Computed values

cubic AcAg$_2$Cd in Fm$\bar{3}$m, cubic | r²SCAN | unit cell volume (Z = 4): 404.0 Å³ | volume per atom: 25.25 Å³